DFT results

ordered Sr0.5Ca0.5Sn (space group Pmc2_1) by r²SCAN -> resistivity × MFP, worst axis 59.4 ×10⁻¹⁶ Ω m²